Task: estimate the r²SCAN+D3(BJ)-ATM result for Al_{Mo}× (next to 9 Al and 3 Pt) in Al₉Mo₂Pt (R3) (calculated in a cell of 48 atoms) (remark: doubtful: the average over energy may be far from the value at the Fermi level itself, and can even change the other way).
Answer: density of states within about 0.4 eV of the Fermi energy 0.308 states/eV per atom

Task: estimate the r²SCAN+rVV10 result for HgKPS₄ (P2₁/m).
Answer: hull distance 40 meV per atom, atomisation energy per atom 3.10 eV/atom, ρ 3.86 g cm⁻³ and formation energy per atom including spin-orbit coupling -0.597 eV/atom

Task: estimate the r²SCAN shifted to the HSE06 gap result for HN₂NaO₆ (C2/c).
Answer: direct-transition absorption onset at α = 1 × 10⁴ cm⁻¹ 5.51 eV, calculated blueshift of the absorption onset from the bandgap 0.05 eV, direct-transition absorption onset at α = 10 × 10⁴ cm⁻¹ 6.30 eV, α_dir(589 nm) 0.00 per μm and ideal solar cell efficiency for a 0.5 μm thick absorber with direct absorption only 0.0 %

Q: What does DFT-HSE06 give for Be5Co (F-43m)?
A: The E_form is -0.07 eV/atom.

Task: estimate the SevenNet-l3i5 (machine-learned potential) result for FO₄STl₃ (P4̄3m) (cell parameters taken from Cs₃SO₄F).
Answer: lowest optical phonon frequency at Γ (imaginary shown as negative) -79.47 1/cm

Q: What does r²SCAN+rVV10 give for AgBaLaSe₂Te (Cmcm)?
A: The selenium electric field gradient (Vzz) is 12.4 ×10²¹ V/m² and the EFG asymmetry (Se) is 0.12.

Task: estimate the r²SCAN+U result for K2Co(NO2)2Cl2 (P-1).
Answer: hull distance 134 meV per atom and ρ 2.43 g cm⁻³

Task: estimate the r²SCAN+U result for Cs₂F₇KV₂ (I4/mmm).
Answer: hull distance 8 meV per atom and ρ 4.39 g cm⁻³

Q: What does DFT-PBEsol give for Bi₂O₂S (Pnnm) (+1% strain applied along the [001] axis) (remark: doubtful: this method may have relaxed the cell to another structure than the given one; without LO-TO splitting)?
A: The highest Γ-point phonon frequency is 515 1/cm.

Q: What does DFT-HSE06 give for Ho2CrS4 (Pca21) (remark: 4f levels left out)?
A: The calculated band gap is 1.22 eV.

Task: estimate the DFT (LDA) result for Al₂AsP (R3m) (ε_biax = -2.4% in the (101̄0) plane).
Answer: calculated band gap 0.99 eV

Task: estimate the r²SCAN+SOC result for holes in the valence band of SbScSe₃ (P2₁/m) (remark: The undoped crystal's own electrons and holes change the coefficient by 10 μV/K or more up to 10¹⁸ per cm³ at 900 K, and the second set's often at heavier doping and lower temperature too. Those values hang on the gap, and on giving electrons and holes the same relaxation time. r2SCAN usually makes a gap too narrow. HSE06 gives these bands a gap of 1.08 eV).
Answer: max. power factor/τ (T = 300 K) 3.5 ×10¹⁰ W/(m K² s), max. power factor/τ (T = 600 K) 8.7 ×10¹⁰ W/(m K² s) and max. power factor/τ (T = 900 K) 14 ×10¹⁰ W/(m K² s)